[r2SCAN] tetragonal ordered BaAg2Ga1.5Al0.5 (P-4m2, no. 115): convex hull distance ΔE_hull = 76 meV per atom, E_coh per atom = 3.04 eV per atom, density of states at the Fermi energy = 0.59 per eV per atom, unrenormalised electronic heat capacity coefficient = 6.95 mJ/(mol K²), theoretical density = 6.66 g cm⁻³
[r2SCAN] Ca5Y3S8 (R-3m): convex hull distance ΔE_hull = 18 meV per atom, E_coh per atom = 5.27 eV per atom, density of states at the Fermi energy = 0.31 per eV per atom, unrenormalised electronic heat capacity coefficient = 11.5 mJ/(mol K²), theoretical density = 3.40 g cm⁻³
[r2SCAN+rVV10] rhombohedral P3 Sb1 Te4 Y8 (R-3m, no. 166): convex hull distance ΔE_hull = 29 meV per atom, E_coh per atom = 5.37 eV per atom, density of states at the Fermi energy = 0.35 per eV per atom, unrenormalised electronic heat capacity coefficient = 13.0 mJ/(mol K²), theoretical density = 5.60 g cm⁻³, ΔHf (incl. SOC) = -1.727 eV per atom
[r2SCAN] tetragonal Rh2 Ru1 Zr3 (P4/mmm, no. 123): convex hull distance ΔE_hull = 53 meV per atom, E_coh per atom = 6.48 eV per atom, density of states at the Fermi energy = 0.77 per eV per atom, unrenormalised electronic heat capacity coefficient = 10.92 mJ/(mol K²), theoretical density = 9.17 g cm⁻³
[r2SCAN] tetragonal La1 Nd1 O2 Os2 P2 (P4mm, no. 99) (remark: 4f levels left out): convex hull distance ΔE_hull = 0.0 meV per atom, density of states at the Fermi energy = 0.18 per eV per atom, unrenormalised electronic heat capacity coefficient = 3.44 mJ/(mol K²), theoretical density = 9.16 g cm⁻³, ΔHf (incl. SOC) = -2.045 eV per atom
[r2SCAN] Ru2PdPt8 (C2/m): convex hull distance ΔE_hull = 10 meV per atom, E_coh per atom = 5.66 eV per atom, density of states at the Fermi energy = 1.24 per eV per atom, unrenormalised electronic heat capacity coefficient = 32.1 mJ/(mol K²), theoretical density = 18.89 g cm⁻³, ΔHf (incl. SOC) = -0.014 eV per atom
[r2SCAN] tetragonal Ba1 In2 Pd1 Zn1 (P4/nmm, no. 129): convex hull distance ΔE_hull = 102 meV per atom, E_coh per atom = 3.01 eV per atom, density of states at the Fermi energy = 0.64 per eV per atom, unrenormalised electronic heat capacity coefficient = 7.55 mJ/(mol K²), theoretical density = 7.10 g cm⁻³
[r2SCAN] orthorhombic As2 Cr1 Rh1 (Pmn2_1, no. 31): convex hull distance ΔE_hull = 28 meV per atom, E_coh per atom = 4.12 eV per atom, density of states at the Fermi energy = 0.38 per eV per atom, unrenormalised electronic heat capacity coefficient = 3.56 mJ/(mol K²), theoretical density = 8.02 g cm⁻³